- tetragonal O4SiSn (I-4): r2SCAN total spin moment 0.00 μB/formula unit
- rhombohedral Ca3Fe2O18Se6 (R-3c): r²SCAN+U net moment 0.00 μB/formula unit